Formula & Space group & Functional & Volume of the conventional unit cell (16 atoms) [Å³] \\
\hline
PbBiVO5 & No. 2 & r2SCAN & 258.4 \\